DFT results

Compound, Space group, Theory, Position of the reflectivity dip [nm], dip reflectance [%]
In7Sr2, "P-3m1, no. 164", r2SCAN, 480, 63
InMn2Ti3, "P4/mmm, no. 123", r2SCAN, 400, 56
NiNb2Se4S2, "C2/m, no. 12", r2SCAN+rVV10, 450, 32
Sc2PTe, "R-3m, no. 166", r2SCAN, 500, 31